Computed values

DFT (r2SCAN) predicts that FeN₂Sr₂ (space group P1̄) has a conduction-band effective mass of 3.00 mₑ.